First-principles data

r2SCAN + spin-orbit coupling run on GaAl3N4 in P-43m, holes finished: thermoelectric power at 900 K and a carrier density of 1e+18 cm⁻³ = 850 uV/K, thermoelectric power at 900 K and a carrier density of 1e+19 cm⁻³ = 651 uV/K, thermoelectric power at 900 K and a carrier density of 1e+20 cm⁻³ = 453 uV/K, thermoelectric power at 900 K and a carrier density of 1e+21 cm⁻³ = 257 uV/K
MACE-MPA-0 (machine-learned potential) run on Sc3O in R-3c, (10-10) surface, 6.4 Å film finished: E_surf = 1.32 J/m^2
DFT-r2SCAN run on Pd5B2/Si(110) finished: γ_int = -0.43 J/m^2
DFT-r2SCAN run on La2ScPd3Sn4 in P-4m2, tetragonal finished: mean Bader atomic volume of lanthanum = 23.9 Å³, mean Bader atomic volume of scandium = 12.6 Å³, mean Bader atomic volume of palladium = 24.2 Å³, mean Bader atomic volume of tin = 26.1 Å³
DFT-r2SCAN run on Rb2SnCd2Te4 in C2/m, monoclinic finished: theoretical bandgap = 1.15 eV
r2SCAN+U run on ZnNi3O4 in Pm-3m, cubic finished: formation energy = -1.32 eV/atom
DFT-r2SCAN run on CaCu3O4 in Cmmm, orthorhombic finished: Weiss temperature θ_W = -198 K
r2SCAN+rVV10 run on NaAg2SbCl8 in P-1, triclinic finished: energy above the ground-state hull = 59 meV atom⁻¹, cohesive energy E_c = 2.74 eV/atom, theoretical density = 3.57 g/cm^3, energy of formation including the spin-orbit interaction = -1.001 eV/atom
HSE06 + spin-orbit coupling run on Ag2HgSiTe2Se2 in C2, monoclinic, p-type carriers finished: thermoelectric power at 300 K and a carrier density of 1e+18 cm⁻³ = 408 uV/K, thermoelectric power at 300 K and a carrier density of 1e+19 cm⁻³ = 222 uV/K, thermoelectric power at 300 K and a carrier density of 1e+20 cm⁻³ = 114 uV/K, thermoelectric power at 300 K and a carrier density of 1e+21 cm⁻³ = 65 uV/K
r2SCAN + spin-orbit coupling run on zinc monoxide in P6_3mc, hexagonal, n-type conduction finished: peak τ-scaled power factor σS²/τ at 300 K = 1.7 ×10¹⁰ W/(m K² s), peak τ-scaled power factor σS²/τ at 600 K = 4.8 ×10¹⁰ W/(m K² s), peak τ-scaled power factor σS²/τ at 900 K = 8.6 ×10¹⁰ W/(m K² s)
DFT-r2SCAN run on La2ScZrO in P4/mmm, tetragonal finished: width of the hyperbolic region = 0.00 eV, mean interband ε″ (800–2500 nm) = 47
DFT-r2SCAN run on Nb2Mn5AlB2 in P4/mbm, tetragonal finished: saturation magnetization = 0.74 T, Fermi-level spin polarization = -40 %
DFT-r2SCAN run on K2CaMg5Si8O22(OH)2 in C2 finished: magnitude of C_Q(H) = 0.335 MHz, highest H NQR frequency = 0.252 MHz
DFT-r2SCAN run on Mg2TiSnO6 in R3, rhombohedral, at T = 600 K finished: upper cut-off frequency enclosing 50% of the integrated spectral thermal conductivity κ(ω) for 100 nm grains = 96 cm-1, upper cut-off frequency enclosing 90% of the integrated spectral thermal conductivity κ(ω) for 100 nm grains = 304 cm-1
r2SCAN+rVV10 run on beta-digallium tetrabromide finished: dE_g/dP = -232 meV/GPa, theoretical V(dE_g/dV) = 3.05 eV, theoretical rate of change of the minimum vertical gap with the natural logarithm of volume = 1.87 eV, bulk modulus = 13.2 GPa
LDA (VWN) run on CoPd5 in P-62m, hexagonal, +2.25% (10-10) biaxial strain finished: density of states N(E) averaged over approximately E_F ± 0.2 eV = 1.464 states/eV per atom, spin polarization ratio near the Fermi energy = -66.40 %, largest local spin magnetic moment μ_spin = 2.188 μB
DFT-r2SCAN run on BiMg2ZrO6 in R3 finished: m(Bi) = 0.11 μB
DFT-r2SCAN run on ordered Ba0.5Sr1.5Sn in Pmc2_1, orthorhombic finished: average phonon frequency of the Ba atoms = 67 cm-1, average phonon frequency of the Sr atoms = 93 cm-1, average phonon frequency of the Sn atoms = 85 cm-1
DFT-r2SCAN run on CaNiIr in Imma, orthorhombic finished: shear modulus μ = 59 GPa
r2SCAN+rVV10 run on film of cubic CdTe(110) on tetragonal InGaP2(112) [zincblende (110)] finished: work per unit area to separate the interface into two free surfaces = 0.503 J/m^2, shortest interatomic distance across the interface = 2.49 Å, dipole-induced potential shift at the interface = -0.177 eV
DFT-r2SCAN run on Ti2RhC in R-3m finished: 3d-projected local density of states at the Fermi level per eV per titanium atom = 0.59, 4d-projected local density of states at the Fermi level per eV per rhodium atom = 0.80, 2p-projected local density of states at the Fermi level per eV per carbon atom = 0.058
PET-OMat-S (machine-learned potential) run on RuCu in P4mm, tetragonal finished: formation energy = 0.24 eV/atom
DFT-r2SCAN run on Ag2Au5Al in Pbam, orthorhombic finished: volume per atom = 17.2 A^3/atom
HSE06 + spin-orbit coupling run on CdTe/Hg0.0625Zn0.1875Mg0.75Te on CdTe(001) finished: conduction band offset (Hg0.0625Zn0.1875Mg0.75Te relative to CdTe) = 0.668 eV, valence band offset (CdTe relative to Hg0.0625Zn0.1875Mg0.75Te) = 0.393 eV, theoretical energy gap of CdTe = 1.27 eV, theoretical energy gap of Hg0.0625Zn0.1875Mg0.75Te = 2.33 eV